r²SCAN gives Ni5Ge in C2/m a cell volume V of 130.4 Å³, a number of formula units Z of 2 and a volume per atom of 10.87 Å³.
r²SCAN gives Mn$_{5}$FeCo$_{4}$ in #123 a cell volume V (10 atoms) of 118.7 Å³.
r²SCAN gives Hf4ZrN4 in I4/m a cell volume V of 233.6 Å³ and a number of formula units Z of 2.
PET-OMAD-S+D3(BJ) (machine-learned potential) predicts that In$_{2}$GaAlAs$_{4}$ in #160 has a cell volume V (hexagonal axes) of 592.8 Å³ and a number of formula units Z of 3.
PBEsol predicts that Mn$_{3}$Fe$_{8}$Co in #155 has a cell volume V (hexagonal axes) of 356.9 Å³ and a number of atoms in the cell of 36.
MACE-MPA-0+D3(BJ) (machine-learned potential) predicts that Pb$_{2}$Mg$_{2}$S$_{3}$Se in #160 has a cell volume V (hexagonal axes) of 532.0 Å³ and a number of formula units Z of 3.
MACE-MPA-0+D3(BJ) (machine-learned potential) predicts that TaNb$_{3}$N$_{4}$O$_{4}$ in #8 has a cell volume V of 332.6 Å³ and a number of atoms in the cell of 24.
r²SCAN predicts that full-Heusler Rh$_{2}$MnSn has a cell volume V of 245.0 Å³ and a number of formula units Z of 4.
HSE06 predicts that PtSi2 in Fm-3m has a cell volume V (Z = 4) of 190.8 Å³.
SevenNet-l3i5 (machine-learned potential) gives D03 Fe$_{3}$Ni a cell volume V of 185.5 Å³, a number of atoms in the cell of 16 and a volume per atom of 11.59 Å³.
r²SCAN+rVV10 predicts that ZnMnSe$_{2}$ in #122 has a cell volume V (16 atoms) of 375.7 Å³ and a volume per atom of 23.48 Å³.
r²SCAN gives InGaAs$_{2}$ in #156 a cell volume V of 204.8 Å³ and a number of formula units Z of 2.